First-principles data

compound  space group  system  method  remark  result
Au₃InMg₅  P6₃/mcm, no. 193  -  r2SCAN meta-GGA  -  reflectance at 450 nm 76 %; reflectance at 550 nm 81 %; reflectance at 633 nm 82 %; reflectance at 650 nm 82 %
β-N₄Si₃  -  Pdᵢ defect  HSE06 hybrid DFT  -  (-1/-2) double acceptor level above the valence band 5.19 eV; (-1/-2) double acceptor level below the conduction band 0.57 eV
Ag₃Mg₃Rh₂  P-62m, no. 189  -  r2SCAN meta-GGA  -  reflectance trough wavelength 510 nm; reflectance at the dip minimum 51 %
Am₄Cu₄K₂S₉  C2/m, no. 12  -  r2SCAN meta-GGA  -  K 3p electron count per atom (filled states) 6.0; occupied K 3p band center relative to the Fermi level -14.08 eV; Cu 3d electron count per atom (filled states) 9.7; occupied Cu 3d band center relative to the Fermi level -2.33 eV; Am 6d electron count per atom (filled states) 2.1; Am 5f electron count per atom (filled states) 6.5
BaGeO₉Si₃  P-6c2, no. 188  K_Ba defect, growth conditions giving the lowest defect formation energy  r²SCAN with HSE06 band edges  further charges may be stable  defect formation energy ΔHD,q (q = 0, EF = EV) 1.66 eV; defect formation energy ΔHD,q (q = -1, EF = EV) 2.97 eV
Ag₃GeInO₅  Cm, no. 8  -  r2SCAN meta-GGA  -  cell volume per atom 13 Å3/atom
CaMg2H6  P4/mmm  +2.4% biaxial strain in the (110) plane, other dimensions held  HSE06 hybrid DFT  -  calculated minimum direct band gap 3.488 eV
Mg4Zn3O7  R3m  -  r2SCAN meta-GGA  -  formation energy -2.4 eV per atom
Au₃Sn₄  C2/m, no. 12  -  r2SCAN meta-GGA  -  density of states at the Fermi energy 0.34 per eV per atom
BaRaSe₂  R-3m, no. 166  -  optB88-vdW  -  hole effective mass mh* harmonically averaged over directions 0.485 m_0
NiSn₂Y  Pnma, no. 62  -  r2SCAN meta-GGA  -  density of states at the Fermi energy 0.33 per eV per atom
EuO₅Se₂  P-1, no. 2  -  r2SCAN meta-GGA  -  cell volume per atom 15 Å3/atom
CeCoGa(31-1) slab  C2/m, no. 12  NSP calculation  DFT (PBEsol)  -  γ_surf 1.3 J/m2
O₂₆SbTa₃Zr₈(001) slab  C2, no. 5  -  r2SCAN meta-GGA  -  γ_surf 1.6 J/m2
Fe₆Ge₄Li(10-11) slab  R-3m, no. 166  top layer a half layer of Li, then FeGe  r2SCAN meta-GGA  -  mean tensile surface stress (τ11 + τ22)/2 1.8 N/m
K₂PdS₄V  Fddd, no. 70  -  r²SCAN+rVV10  -  S 3p electron count per atom (filled states) 4.7; occupied S 3p band center relative to the Fermi level -3.03 eV